DFT results

When rhombohedral Zn2AsBr (R3m, no. 160) is calculated with PET-OMat-S (machine-learned potential) (remark: doubtful: it relaxed to a cell whose proportions differ from the given one's by over 8%), the unit cell volume (hexagonal axes, 12 atoms) is 343.0 Å³. When triclinic Bi2S6O21 (P-1, no. 2) is calculated with r2SCAN+rVV10, the unit cell volume (Z = 2) is 755.2 Å³. When ZnMoN2 (P3m1) is calculated with SevenNet-0 (machine-learned potential), the unit cell volume is 174.8 Å³, the number of formula units Z is 4 and the volume per atom is 10.92 Å³. We ran BLYP+D3(BJ) on tetragonal Na2CsNbO4 (I-42m, no. 121) and found that its unit cell volume is 281.6 Å³ and its number of formula units Z is 2. We ran HSE06 on cubic GeSi8 (F-43m, no. 216) and found that its unit cell volume (216 atoms) is 4406 Å³ and its volume per atom is 20.40 Å³. When monoclinic LiBO2 (C2/c, no. 15) is calculated with rVV10, the unit cell volume (16 atoms) is 158.3 Å³ and the volume per atom is 9.894 Å³. When Ta4AgAu (P1) is calculated with PBEsol (remark: doubtful: it relaxed to a cell whose proportions differ from the given one's by over 8%), the unit cell volume is 104.7 Å³, the number of atoms in the cell is 6 and the volume per atom is 17.44 Å³. We ran LDA on tetragonal SrCd2Sn2 (I4/mmm, no. 139) and found that its unit cell volume is 266.3 Å³ and its number of atoms in the cell is 10. We ran SevenNet-l3i5 (machine-learned potential) on trigonal Na3TaNb2O9 (P-3m1, no. 164) and found that its unit cell volume (Z = 1) is 192.1 Å³. When trigonal InGa2AsSb2 (P3m1, no. 156) is calculated with HSE06, the unit cell volume is 173.8 Å³ and the number of atoms in the cell is 6. When monoclinic La2Hf2O7 (C2/m, no. 12) is calculated with PBEsol, the unit cell volume is 390.7 Å³ and the number of formula units Z is 2. We ran MACE-MPA-0 (machine-learned potential) on BeInAlS4 (I-4) and found that its unit cell volume is 300.7 Å³ and its number of atoms in the cell is 14. When tetragonal In2SnS (I-42d, no. 122) is calculated with r2SCAN+rVV10, the unit cell volume is 488.5 Å³, the number of formula units Z is 4 and the volume per atom is 30.53 Å³. We ran r2SCAN+SOC on rhombohedral Ge3Pb6C (R3m, no. 160) and found that its unit cell volume (hexagonal axes) is 932.4 Å³ and its number of formula units Z is 3. When rock-salt CaSe is calculated with PBE, the unit cell volume is 211.4 Å³ and the number of atoms in the cell is 8. When delafossite CuInO2 (R-3m) is calculated with PBEsol, the unit cell volume (hexagonal axes, 12 atoms) is 162.8 Å³. We ran r2SCAN+rVV10 on orthorhombic Ca2SnSe4 (Cmmm, no. 65) and found that its unit cell volume is 394.8 Å³, its number of formula units Z is 2 and its volume per atom is 28.20 Å³. We ran r2SCAN+D4+SOC on orthorhombic Rb3InP2 (Ibam, no. 72) and found that its unit cell volume is 821.3 Å³ and its number of formula units Z is 4. When Ag2Ti3TeP6O24 (R3) is calculated with r²SCAN, the unit cell volume (hexagonal axes) is 1416 Å³, the number of atoms in the cell is 108 and the volume per atom is 13.11 Å³. When Pb2ZrSnO6 (Pmm2) is calculated with SevenNet-l3i5 (machine-learned potential), the unit cell volume is 147.5 Å³, the number of atoms in the cell is 10 and the volume per atom is 14.75 Å³. We ran rVV10 on triclinic C10H7Sb3 (P-1, no. 2) and found that its unit cell volume is 597.8 Å³ and its number of formula units Z is 2. When tetragonal NbO(PO4) (P4/nmm, no. 129) is calculated with HSE06, the unit cell volume (14 atoms) is 171.5 Å³. When TaNb3V4Al4 (Pmm2) is calculated with PBEsol, the unit cell volume is 182.5 Å³ and the number of formula units Z is 1. We ran PBEsol on tetragonal ordered Mg0.2Zn0.8Te0.8S0.2 (I-4, no. 82) and found that its unit cell volume (20 atoms) is 536.8 Å³.